First-principles data

C8H18Si2 in P21/c by r2SCAN+rVV10 -> elastic modulus c46 -2.2 GPa